Simulation summary

crystal & space group & functional & result \\
\hline
monoclinic AuSnP$_{2}$ & C2/m, monoclinic & r2SCAN & number of electrons in occupied 5d states per Au atom 9.5; band center ε_5d − E$_{F}$ of occupied Au states -5.39 eV; number of electrons in occupied 5s states per Sn atom 1.7; band center ε_5s − E$_{F}$ of occupied Sn states -6.92 eV; number of electrons in occupied 5p states per Sn atom 2.4; band center ε_5p − E$_{F}$ of occupied Sn states -3.84 eV \\
tetragonal La$_{2}$Sc$_{2}$Si$_{2}$O & I4/mmm, tetragonal & r2SCAN & number of electrons in occupied 5d states per La atom 2.1; band center ε_5d − E$_{F}$ of occupied La states -2.04 eV; number of electrons in occupied 4f states per La atom 0.1; band center ε_4f − E$_{F}$ of occupied La states -1.54 eV; number of electrons in occupied 3d states per Sc atom 1.7; band center ε_3d − E$_{F}$ of occupied Sc states -2.96 eV \\
orthorhombic zirconium ruthenium phosphide & Pnma, orthorhombic & r2SCAN & number of electrons in occupied 4d states per Zr atom 3.1; band center ε_4d − E$_{F}$ of occupied Zr states -2.80 eV; number of electrons in occupied 4d states per Ru atom 7.4; band center ε_4d − E$_{F}$ of occupied Ru states -2.84 eV; number of electrons in occupied 3p states per P atom 3.5; band center ε_3p − E$_{F}$ of occupied P states -4.97 eV \\
cubic Ta$_{4}$Ir$_{2}$N & Fd-3m, cubic & r2SCAN & number of electrons in occupied 5d states per Ta atom 3.8; band center ε_5d − E$_{F}$ of occupied Ta states -3.44 eV; number of electrons in occupied 5d states per Ir atom 7.8; band center ε_5d − E$_{F}$ of occupied Ir states -4.03 eV; number of electrons in occupied 2p states per N atom 4.1; band center ε_2p − E$_{F}$ of occupied N states -6.42 eV \\
monoclinic SrAg$_{2}$Sn$_{2}$ & C2/m, monoclinic & r2SCAN & number of electrons in occupied 4d states per Ag atom 9.8; band center ε_4d − E$_{F}$ of occupied Ag states -5.02 eV; number of electrons in occupied 5s states per Sn atom 1.6; band center ε_5s − E$_{F}$ of occupied Sn states -7.45 eV; number of electrons in occupied 5p states per Sn atom 3.4; band center ε_5p − E$_{F}$ of occupied Sn states -2.41 eV \\
tetragonal TiTaRh$_{6}$ & P4/mmm, tetragonal & r2SCAN & number of electrons in occupied 3d states per Ti atom 2.7; band center ε_3d − E$_{F}$ of occupied Ti states -2.38 eV; number of electrons in occupied 5d states per Ta atom 3.7; band center ε_5d − E$_{F}$ of occupied Ta states -3.24 eV; number of electrons in occupied 4d states per Rh atom 8.2; band center ε_4d − E$_{F}$ of occupied Rh states -2.93 eV \\
monoclinic La$_{4}$N$_{2}$Se$_{3}$ & C2/c, monoclinic & r2SCAN+rVV10 & number of electrons in occupied 4p states per Se atom 4.6; band center ε_4p − E$_{VBM}$ of occupied Se states -1.67 eV \\
tetragonal Ba$_{2}$Pd$_{3}$CuSn$_{4}$ & P-4m2, tetragonal & r2SCAN & number of electrons in occupied 5s states per Sn atom 1.6; band center ε_5s − E$_{F}$ of occupied Sn states -7.28 eV; number of electrons in occupied 5p states per Sn atom 3.0; band center ε_5p − E$_{F}$ of occupied Sn states -2.49 eV \\
cubic YHfRhIr & F-43m, cubic & r2SCAN & number of electrons in occupied 5d states per Ir atom 8.0; band center ε_5d − E$_{F}$ of occupied Ir states -3.29 eV \\
tetragonal ordered Ni$_{7}$Ga$_{0.5}$Al$_{0.5}$ & P4/mmm, tetragonal & r2SCAN & number of electrons in occupied 3p states per Al atom 2.5; band center ε_3p − E$_{F}$ of occupied Al states -4.37 eV \\
orthorhombic gadolinium dioxycarbonate & Cmcm, orthorhombic & r2SCAN & number of electrons in occupied 5d states per Gd atom 1.2; band center ε_5d − E$_{VBM}$ of occupied Gd states -2.46 eV; number of electrons in occupied 4f states per Gd atom 7.1; band center ε_4f − E$_{VBM}$ of occupied Gd states -2.28 eV; number of electrons in occupied 2p states per C atom 1.4; band center ε_2p − E$_{VBM}$ of occupied C states -6.41 eV \\
rhombohedral Hf$_{3}$Rh$_{4}$ & R-3, rhombohedral & r2SCAN & number of electrons in occupied 5d states per Hf atom 2.8; band center ε_5d − E$_{F}$ of occupied Hf states -3.20 eV; number of electrons in occupied 4d states per Rh atom 8.3; band center ε_4d − E$_{F}$ of occupied Rh states -3.09 eV \\
orthorhombic ordered Rb$_{1.5}$Na$_{0.5}$Se & Ibam, orthorhombic & r2SCAN+rVV10 & number of electrons in occupied 4p states per Rb atom 6.0; band center ε_4p − E$_{VBM}$ of occupied Rb states -10.86 eV; number of electrons in occupied 4p states per Se atom 5.4; band center ε_4p − E$_{VBM}$ of occupied Se states -0.43 eV \\
Ba5SnCl5 & C2/m & r2SCAN+rVV10 & number of electrons in occupied 3p states per Cl atom 5.8; band center ε_3p − E$_{F}$ of occupied Cl states -6.28 eV \\
monoclinic Ba$_{8}$IrIn$_{2}$ & C2/m, monoclinic & r2SCAN & number of electrons in occupied 5p states per In atom 3.6; band center ε_5p − E$_{F}$ of occupied In states -0.73 eV \\
monoclinic C$_{17}$H$_{12}$O$_{3}$S & P2$_{1}$, monoclinic & r2SCAN+rVV10 & number of electrons in occupied 2p states per C atom 2.7; band center ε_2p − E$_{VBM}$ of occupied C states -5.22 eV; number of electrons in occupied 1s states per H atom 0.6; band center ε_1s − E$_{VBM}$ of occupied H states -6.01 eV; number of electrons in occupied 2p states per O atom 4.6; band center ε_2p − E$_{VBM}$ of occupied O states -4.36 eV \\
Ag2Au3Sn & Cmmm & r2SCAN & number of electrons in occupied 5p states per Sn atom 2.9; band center ε_5p − E$_{F}$ of occupied Sn states -4.03 eV \\
monoclinic MnFe$_{2}$(PO$_{4}$)$_{3}$ & C2/c, monoclinic & r2SCAN+U & number of electrons in occupied 3d states per Mn atom 4.9; band center ε_3d − E$_{VBM}$ of occupied Mn states -3.85 eV; number of electrons in occupied 3d states per Fe atom 5.6; band center ε_3d − E$_{VBM}$ of occupied Fe states -5.78 eV; number of electrons in occupied 3p states per P atom 1.0; band center ε_3p − E$_{VBM}$ of occupied P states -5.32 eV \\
hexagonal HoHg$_{2}$ & P6/mmm, hexagonal & r2SCAN & number of electrons in occupied 5d states per Ho atom 2.5; band center ε_5d − E$_{F}$ of occupied Ho states -2.36 eV; number of electrons in occupied 5d states per Hg atom 9.9; band center ε_5d − E$_{F}$ of occupied Hg states -7.93 eV \\
Ca2CoPdN & P4/mmm & r2SCAN & number of electrons in occupied 3d states per Co atom 7.7; band center ε_3d − E$_{F}$ of occupied Co states -2.43 eV; number of electrons in occupied 4d states per Pd atom 9.7; band center ε_4d − E$_{F}$ of occupied Pd states -2.50 eV; number of electrons in occupied 2p states per N atom 4.5; band center ε_2p − E$_{F}$ of occupied N states -4.38 eV \\
tetragonal Sr$_{2}$Mg$_{4}$SnGe$_{3}$ & P-4m2, tetragonal & r2SCAN & number of electrons in occupied 4p states per Ge atom 4.2; band center ε_4p − E$_{F}$ of occupied Ge states -2.03 eV \\
InHfSbO6 & P-31c & r2SCAN & number of electrons in occupied 5s states per Sb atom 0.7; band center ε_5s − E$_{VBM}$ of occupied Sb states -7.59 eV; number of electrons in occupied 5p states per Sb atom 1.0; band center ε_5p − E$_{VBM}$ of occupied Sb states -4.32 eV; number of electrons in occupied 2p states per O atom 5.0; band center ε_2p − E$_{VBM}$ of occupied O states -2.09 eV \\
orthorhombic ZnFe(O$_{2}$)F$_{5}$ & Imma, orthorhombic & r2SCAN+U & number of electrons in occupied 2p states per F atom 5.7; band center ε_2p − E$_{VBM}$ of occupied F states -2.78 eV \\
monoclinic Lu$_{2}$O$_{2}$ICl & C2/m, monoclinic & r2SCAN+rVV10 & number of electrons in occupied 5p states per I atom 5.3; band center ε_5p − E$_{VBM}$ of occupied I states -1.24 eV; number of electrons in occupied 3p states per Cl atom 5.4; band center ε_3p − E$_{VBM}$ of occupied Cl states -2.40 eV \\
orthorhombic Ti$_{3}$Ir$_{2}$Cu & Cmmm, orthorhombic & r2SCAN & number of electrons in occupied 3d states per Ti atom 2.9; band center ε_3d − E$_{F}$ of occupied Ti states -2.78 eV; number of electrons in occupied 5d states per Ir atom 7.9; band center ε_5d − E$_{F}$ of occupied Ir states -4.04 eV; number of electrons in occupied 3d states per Cu atom 9.7; band center ε_3d − E$_{F}$ of occupied Cu states -3.64 eV \\
tetragonal La$_{2}$NiIr$_{4}$Si$_{3}$ & P-4m2, tetragonal & r2SCAN & number of electrons in occupied 5d states per La atom 2.2; band center ε_5d − E$_{F}$ of occupied La states -3.11 eV; number of electrons in occupied 4f states per La atom 0.2; band center ε_4f − E$_{F}$ of occupied La states -2.28 eV; number of electrons in occupied 3d states per Ni atom 8.8; band center ε_3d − E$_{F}$ of occupied Ni states -1.95 eV \\
tetragonal Sr$_{2}$Ni$_{4}$Ga$_{3}$Ge & P-4m2, tetragonal & r2SCAN & number of electrons in occupied 4s states per Ge atom 1.5; band center ε_4s − E$_{F}$ of occupied Ge states -8.61 eV; number of electrons in occupied 4p states per Ge atom 3.1; band center ε_4p − E$_{F}$ of occupied Ge states -3.03 eV \\
monoclinic C$_{13}$H$_{14}$O$_{7}$ & C2/c, monoclinic & r2SCAN+rVV10 & number of electrons in occupied 2p states per C atom 2.7; band center ε_2p − E$_{VBM}$ of occupied C states -5.00 eV; number of electrons in occupied 1s states per H atom 0.5; band center ε_1s − E$_{VBM}$ of occupied H states -6.83 eV; number of electrons in occupied 2p states per O atom 4.8; band center ε_2p − E$_{VBM}$ of occupied O states -4.84 eV \\
monoclinic GeVF$_{5}$ & C2/c, monoclinic & r2SCAN+U & number of electrons in occupied 2p states per F atom 5.6; band center ε_2p − E$_{VBM}$ of occupied F states -5.06 eV \\
hexagonal RbPbIO$_{6}$ & P6$_{3}$22, hexagonal & r2SCAN & number of electrons in occupied 5p states per I atom 1.5; band center ε_5p − E$_{VBM}$ of occupied I states -5.51 eV; number of electrons in occupied 2p states per O atom 4.9; band center ε_2p − E$_{VBM}$ of occupied O states -1.96 eV \\
trigonal Ra$_{3}$EuTa$_{2}$O$_{9}$ & P-3m1, trigonal & r2SCAN & number of electrons in occupied 5d states per Eu atom 1.0; band center ε_5d − E$_{F}$ of occupied Eu states -5.87 eV; number of electrons in occupied 4f states per Eu atom 6.8; number of electrons in occupied 5d states per Ta atom 2.4; band center ε_5d − E$_{F}$ of occupied Ta states -6.77 eV \\
hexagonal NbPdS$_{2}$ & P6$_{3}$/mmc, hexagonal & r2SCAN & number of electrons in occupied 4d states per Pd atom 9.2; band center ε_4d − E$_{F}$ of occupied Pd states -1.97 eV; number of electrons in occupied 4d states per Nb atom 4.2; number of electrons in occupied 3p states per S atom 4.4; band center ε_3p − E$_{F}$ of occupied S states -4.06 eV \\